With PBE+rVV10L, we obtain for CoPd [P-3m1] a total magnetic moment of 2.07 μB per formula unit. With PBEsol+SOC, we obtain for V4SiTe8 [F-43m] a total magnetic moment of 4.07 μB per formula unit. Calculations on Ba3CdFe4(SO4)8 [P1] with r2SCAN+U (remark: the magnetic order is undecided) yield a total magnetic moment of 8.00 μB per formula unit. With r2SCAN+rVV10, we obtain for Si16Sb8As30Te9 [P-3] a total magnetic moment of 0.00 μB per formula unit. With HSE06, we obtain for ScAgCu2F8 [I-4] (remark: another spin order may be lower) a total magnetic moment of 2.00 μB per formula unit. With r2SCAN, we obtain for RhIr2Sn3 [Amm2] a total magnetic moment of 0.00 μB per formula unit. Calculations on ScAsTe [Pnma] with r2SCAN+rVV10 yield a total magnetic moment of 0.00 μB per formula unit. Calculations on YPt2 [Fd-3m] with PBEsol yield a total magnetic moment of 0.00 μB per formula unit. Calculations on Th3PaC4 [R-3m] with r2SCAN+rVV10 yield a total magnetic moment of 0.00 μB per formula unit. With HSEsol, we obtain for NaBeAs [P-6m2] a total magnetic moment of 0.00 μB per formula unit. Calculations on SrOsF6 [R-3m] with PBEsol (remark: another spin order may be lower) yield a total magnetic moment of 2.0 μB per formula unit. With r2SCAN+rVV10, we obtain for NaZrHO2 [P4mm] a total magnetic moment of 0.00 μB per formula unit.